Simulation summary

Crystal	Symmetry	Method	Result
La$_2$AuAlTe$_5$	#36	r2SCAN+rVV10	field gradient Vzz (Al) -0.39 ×10²¹ V/m²; field gradient's asymmetry (Al) 0.87; quadrupole coupling size (Al) 1.40 MHz; highest NQR line (Al) 0.377 MHz
Gd2O2Te	I4/mmm	r2SCAN	field gradient Vzz (Gd) 14.6 ×10²¹ V/m²; field gradient's asymmetry (Gd) 0.00; quadrupole coupling size (Gd) 447 MHz; highest NQR line (Gd) 224 MHz; field gradient Vzz (O) 0.67 ×10²¹ V/m²; field gradient's asymmetry (O) 0.04
Ba$_2$Rh$_4$InSn$_3$	#115	r2SCAN	field gradient Vzz (Ba) -2.01 ×10²¹ V/m²; field gradient's asymmetry (Ba) 0.13; quadrupole coupling size (Ba) 11.5 MHz; highest NQR line (Ba) 5.74 MHz; field gradient Vzz (In) 1.95 ×10²¹ V/m²; field gradient's asymmetry (In) 0.00
YV$_2$Ge$_2$	#139	r2SCAN	field gradient Vzz (Y) -4.40 ×10²¹ V/m²; field gradient's asymmetry (Y) 0.00; field gradient Vzz (V) 0.63 ×10²¹ V/m²; field gradient's asymmetry (V) 0.00; quadrupole coupling size (V) 0.793 MHz; highest NQR line (V) 0.170 MHz
Y$_2$Fe$_2$Ni$_{15}$	#166	r2SCAN	field gradient Vzz (Y) 4.14 ×10²¹ V/m²; field gradient's asymmetry (Y) 0.00; field gradient Vzz (Fe) -0.80 ×10²¹ V/m²; field gradient's asymmetry (Fe) 0.00
La$_4$RuTe$_3$	#13	r2SCAN+rVV10	field gradient Vzz (Ru) -22.1 ×10²¹ V/m²; field gradient's asymmetry (Ru) 0.04; quadrupole coupling size (Ru) 246 MHz; highest NQR line (Ru) 73.8 MHz
CaZn$_3$Ge$_2$	#12	r2SCAN	field gradient Vzz (Ca) 0.59 ×10²¹ V/m²; field gradient's asymmetry (Ca) 0.77; quadrupole coupling size (Ca) 0.587 MHz; highest NQR line (Ca) 0.118 MHz
PtGe$_{13}$Si$_{17}$P	#1	r2SCAN	field gradient Vzz (P) -5.53 ×10²¹ V/m²; field gradient's asymmetry (P) 0.09